DFT results

According to r²SCAN+rVV10, In3Se4 [R-3m] has an entropy of lattice vibrations at 50 K of 49.0 J/(mol K), an entropy of lattice vibrations at 100 K of 123.9 J/(mol K), an entropy of lattice vibrations at 200 K of 228.9 J/(mol K), an entropy of lattice vibrations at 298 K of 294.7 J/(mol K), an entropy of lattice vibrations at 600 K of 415.1 J/(mol K) and an entropy of lattice vibrations at 1000 K of 504.0 J/(mol K).
At the r²SCAN+rVV10, quasi-harmonic to first order, at constant pressure, with the electrons' part, if any level, ordered CdTe0.75Se0.25 [P-43m] shows a CP (r²SCAN, T = 300 K) of 48.6 J/(mol K).
According to r²SCAN+rVV10, ThSbTe [P4/nmm] has a formation energy relative to the convex hull of 0.0 meV per atom, a cohesive energy of 5.11 eV per atom, an electronic DOS g(EF) of 0.41 per eV per atom, a band value of the electronic specific heat coefficient of 2.91 mJ/(mol K²), a density of 8.94 g/cm³ and a formation energy E_f calculated with spin–orbit coupling (SOC) of -1.224 eV per atom.
According to r2SCAN, NiMn2Ge2 [Pmc21] has a formation energy relative to the convex hull of 144 meV per atom, a cohesive energy of 3.89 eV per atom, an electronic DOS g(EF) of 0.51 per eV per atom, a band value of the electronic specific heat coefficient of 6.00 mJ/(mol K²) and a density of 7.27 g/cm³.